DFT results

With rVV10, we obtain for SbAsTeSe₂ (Cm) a conventional cell volume (20 atoms) of 579.1 Å³.